Calculated properties

According to DFT (r2SCAN), La₄Ni₃Ag (No. 25) has a density of states at the Fermi energy of 0.82 per eV per atom.
According to DFT (r2SCAN), Au₂Ga₂Se₃S (No. 5) has a B/G ratio of 2.03, a speed of longitudinal sound waves of 2.76 km/s, a shear wave velocity of 1.51 km/s, an average speed of sound of 1.68 km/s, a Debye temperature of 174 K and a lower limit of lattice thermal conductivity of 0.39 W/(m K).
According to DFT (r2SCAN), Sr₂RhPt₃Zn₄ (No. 115) has an unscreened free-carrier plasma energy ħω_p of 3.79 eV, a minimum Drude plasma frequency over polarization directions of 2.69 eV, a lowest-energy plasmon of 10.58 eV, a LSPR quality factor −ε′/ε″ (λ = 633 nm) of 0.36, a solar absorptivity of the opaque material of 40 % and a daylight transmission at 10 nm thickness of 27 %.
At the DFT (r2SCAN) level, half-Heusler ZrCoAs shows a shear modulus μ of 89.9 GPa, an E-modulus of 228 GPa, a Poisson's ratio of 0.27, a ρ_calc of 7.65 g/cc, a bulk modulus (K) of 163 GPa and a universal anisotropy factor A_U of 0.05.
At the DFT (r2SCAN) level, NbIr2Zn (I4/mmm) shows an absorption cross section per unit volume of a small sphere in water from 400 to 700 nm of 7.9 μm²/μm³ and an absorption cross section per unit volume of a small sphere in water from 700 to 1350 nm of 3.4 μm²/μm³.
According to r2SCAN+U, SrCo(PO4)2 (R-3) has an energy separation to the next valence band of the same spin of 0.01 eV.
According to DFT (r2SCAN), YAgZnF₆ (No. 163) has an E_form of -3.00 eV/atom.
According to r2SCAN+rVV10, CsSeH (No. 11) has an energy above the convex hull of 23 meV atom⁻¹, an atomisation energy per atom of 2.81 eV/atom and a ρ_calc of 4.16 g/cc.
At the DFT (r2SCAN) level, AlB2-type YbSi₂ shows a compression modulus of 80 GPa.
At the r2SCAN+rVV10 with HSE06 band edges level, the 2D heterostructure ZrNBr/WSi₂N₄ (remark: this method failed a lab check: barrier for holes) shows a VBO (WSi₂N₄ − ZrNBr) of 1.340 eV.
According to DFT (r2SCAN), La2ScMg5 (I4/mmm) has a shear modulus μ of 18.8 GPa, an E-modulus of 48.5 GPa, a Poisson's ratio of 0.29, a ρ_calc of 3.44 g/cc, a bulk modulus (K) of 37.6 GPa and a universal anisotropy factor A_U of 5.9.
At the DFT (r2SCAN) level, WMo₂Ru₅ (No. 42) shows a worst-axis ρ_0λ of 12.2 ×10⁻¹⁶ Ω m².
According to r2SCAN+rVV10, C24H28N4O4 (P-1) has a theoretical smallest direct gap of 2.82 eV.
At the DFT (r2SCAN) level, orthorhombic La₂CoO₄(111) surface (No. 64) shows a surface formation energy of 1.00 J/m².
According to DFT (r2SCAN), FeAu₂CrS₄ (No. 164) has an abs(m_spin) on Fe (SOC) of 1.10 μB and an abs(m_spin) on Cr (SOC) of 2.62 μB.
According to DFT (r2SCAN), Sr5Ga2As (I4/mcm) has an avg. Bader vol. (Sr) of 24.3 Å3, an avg. Bader vol. (Ga) of 42.5 Å3 and an avg. Bader vol. (As) of 53.0 Å3.
At the DFT (r2SCAN) level, NbV₄W (No. 216) shows an atomic volume of 14.6 Å^3/atom.
At the HISS+SOC level, In₇PAs₆ (No. 160) (at a pressure of 8 GPa) shows a theoretical band gap of 1.40 eV.
According to r2SCAN+rVV10, Fr₂SrF₄ (No. 55) has a theoretical smallest direct gap of 5.70 eV.
At the r2SCAN+rVV10 level, P63/mmc Zr(0001) on P-3m1 SrMg2As2(0001) (remark: this method failed a lab check: work of separation) shows a work of interfacial separation of 1.59 J/m².
At the r2SCAN+rVV10 level, a randomly mixed alloy of GaSbAs (As fraction 0.622) (No. 216) shows an E_form of -0.33 eV/atom.
According to r2SCAN + spin-orbit coupling, NbMnRuRh (No. 216) has a m_orb(Mn) for M ∥ a of 0.010 μB, a m_orb(Ru) for M ∥ a of 0.006 μB and a m_orb(Rh) for M ∥ a of 0.024 μB.
At the r2SCAN + spin-orbit coupling level, conduction-band electrons in SrAgBi (No. 194) (remark: The undoped crystal's own electrons and holes change the coefficient by 10 μV/K or more up to 10²⁰ per cm³ at 300 K, up to 10²⁰ at 600 K and up to 10²⁰ at 900 K, and the second set's often at heavier doping and lower temperature too. Those values hang on the overlap, and on giving electrons and holes the same relaxation time. r2SCAN can close a real gap) shows a maximum power factor per unit relaxation time (PF/τ) for Seebeck magnitudes ≥ 100 μV/K at room temperature of 17 ×10¹⁰ W/(m K² s).
At the r2SCAN+rVV10 level, HfSe₂(0001) surface (No. 166) (Se-terminated, with Hf beneath) shows a cleavage energy per unit area of 17.8 meV Å⁻² and a direction-averaged surface stress (tensile positive) of 0.0 N/m.
Experiment gives TlF (Pbcm) a refractive index of 2.055 (at 589 nm). At the r2SCAN+rVV10 shifted to the HSE06 gap level, TlF (Pbcm) shows a refractive index n (λ → ∞) of 2.13, an optical dielectric constant of 4.55, a 589 nm refractive index of 2.23, a birefringence in the long-wavelength limit of 0.050, an optical anisotropy Δn (589 nm) of 0.072 and an Abbe number V_d of 15.
According to DFT (r2SCAN), Mg₄Cu₂Ga₃ (No. 12) has a hyperbolic bandwidth of 0.00 eV and an average imaginary part of the interband relative permittivity (800–2500 nm) of 49.
At the r2SCAN+rVV10 level, Pt₃Sn (111) on top of polar orthorhombic hafnia-type HfO₂ (210) (remark: this method failed a lab check: a work of adhesion's change between two substrates) shows a work of separation (WoS) of 1.35 J/m², a work of adhesion (lesser of the work of separation and twice the metal surface energy) of 1.35 J/m² and an equilibrium contact angle of 102 °.
According to DFT (r2SCAN), TiPd₉In₂ (No. 123) has a Drude plasma frequency of 3.50 eV, a Fermi velocity v_F (rms) of 3.59 ×10⁵ m/s, a resistivity–mean free path product (ρλ) of 16.9 ×10⁻¹⁶ Ω m², a lowest free-carrier plasma energy of 2.48 eV, a largest intraband plasma frequency of 3.91 eV and a ρλ along the most favorable axis of 14.4 ×10⁻¹⁶ Ω m².
At the DFT (r2SCAN) level, ZnP₂ (No. 33) (at a temperature of 300 K) shows a frequency ω at which the normalized cumulative κ_L of 100 nm grains reaches 50% of 73 cm⁻¹ and a frequency ω at which the normalized cumulative κ_L of 100 nm grains reaches 90% of 158 cm⁻¹.
At the r2SCAN+rVV10 level, P6₃/mmc InGaO₃ (0001) deposited on R-3 La₄Ti₃O₁₂ (0001) shows a work of interfacial separation of 0.44 J/m², a shortest interfacial contact distance of 2.68 Å and an interfacial dipole of 0.65 eV.
According to r2SCAN+U, MnWO₃F₂ (No. 63) has a mean combined spin moment of each Mn atom and the polarization it induces of 5 μB.
At the DFT (r2SCAN) level, MgCoPt₂ (No. 123) shows an abs(m_spin) on Co (SOC) of 2.22 μB, an abs(m_spin) on Pt (SOC) of 0.21 μB and a total m_s (with SOC) of 2.49 μB per formula unit.